Calculated properties

When As3 Ge1 Hf2 (P-4m2) is calculated with linear response in PBEsol, the total EPC strength is 0.48.

We ran linear response in PBEsol on Nb5 W1 (Cmmm) and found that its total EPC strength is 0.93.

When B2 Ir1 Mo2 (Immm) is calculated with linear response in r2SCAN, the total EPC strength is 0.56.

We ran linear response in PBEsol on Cd1 Nb2 (Fmmm) and found that its total EPC strength is 0.65.

We ran linear response in PBEsol on fluorite protactinium dioxide and found that its total EPC strength is 0.36.

We ran linear response in PBEsol on Li1 Tl1 (Pm-3m) and found that its total EPC strength is 0.72.

We ran linear response in PBEsol on RhPd2Be2 (I4/mmm) and found that its total EPC strength is 0.32.

When La2RhN3 (Immm) is calculated with linear response in PBEsol, the total EPC strength is 0.28.

We ran linear response in PBEsol on Li2 Pd1 Si2 (I41/amd) and found that its total EPC strength is 0.43.

When Bi1 La2 Te1 (R-3m) is calculated with linear response in PBEsol, the total EPC strength is 0.24.

We ran linear response in PBEsol on Hg1 Mg3 Pt2 (P4/mmm) and found that its total EPC strength is 0.25.

When Ge1 Rh1 Zr1 (P-62m) is calculated with linear response in PBEsol, the total EPC strength is 0.80.

When B2 ScPt is calculated with linear response in PBEsol, the total EPC strength is 0.82.

When anti-CdI2-type silver subfluoride is calculated with linear response in PBEsol, the total EPC strength is 0.27.

When rock-salt SnP (Fm-3m) is calculated with linear response in r2SCAN, the total EPC strength is 0.56.

We ran linear response in PBEsol on sodium zinc antimonide (NaZnSb) (P4/nmm) and found that its total EPC strength is 0.97.

When NaCl-type thorium monoantimonide is calculated with linear response in PBEsol, the total EPC strength is 0.30.

When S2 Sc1 Y1 (P63/mmc) is calculated with linear response in r2SCAN, the total EPC strength is 0.50.

When H1 Hf2 Nb3 (I-4m2) is calculated with linear response in PBEsol, the total EPC strength is 0.97.

When Li1 Mg3 (Fm-3m) is calculated with linear response in PBEsol, the total EPC strength is 0.25.

We ran linear response in PBEsol on Ba1 Cu1 P1 (P63/mmc) and found that its total EPC strength is 0.18.

We ran linear response in PBEsol on half-Heusler ZrRuSb and found that its total EPC strength is 0.77.

We ran linear response in PBEsol on La1 P2 Ru2 (I4/mmm) and found that its total EPC strength is 0.68.

We ran linear response in PBEsol on C6 Ca1 (P6/mmm) and found that its total EPC strength is 1.01. Experiment gives C6 Ca1 (R-3m) an electron–phonon coupling constant of 0.7 (specific heat).

When cubic Laves phase LaRh2 is calculated with linear response in PBEsol, the total EPC strength is 0.29.

We ran linear response in PBEsol on Ca1 Li2 (Fd-3m) and found that its total EPC strength is 0.23.

When A15 Ti3Au is calculated with linear response in PBEsol, the total EPC strength is 0.38.

When Ba1 H1 Mg1 Si1 (P4/nmm) is calculated with linear response in PBEsol, the total EPC strength is 0.48.

We ran linear response in PBEsol on Cu1 Ga3 In1 Tl1 (P4/nmm) and found that its total EPC strength is 0.78.

When HfTiSi (I4/mmm) is calculated with linear response in PBEsol, the total EPC strength is 0.50.

When Ba1 Pd3 Tl2 (P6mm) is calculated with linear response in PBEsol, the total EPC strength is 0.22.

We ran linear response in PBEsol on SrGaSi (P63/mmc) and found that its total EPC strength is 1.52.